Simulation summary

We ran r2SCAN on NiBi₄S₇ in C2/m, No. 12 and found that its distance to the next valence band of its spin is 0.14 eV.